Computed values

NiAuPb2 (space group P-3m1), -3.6% biaxial strain in the (10-10) plane
functional: N12-SX
calculated bandgap: 0.0 eV

Ta2SeS2 (space group P2_1/m)
functional: r²SCAN
avg. Im ε_inter for λ from 800 to 2500 nm: 15